| compound | symmetry | case | theory | workfunction [eV] |
|---|---|---|---|---|
| Zn9Ag2Y3 | Immm | (100) face, terminated by Zn9Ag2Y3 over Zn9Ag2Y3 | r2SCAN | 4.2 |
| Ru2AlSn | Fm-3m | (100) surface, ending in AlSn over 2 Ru | r2SCAN | 4.4 |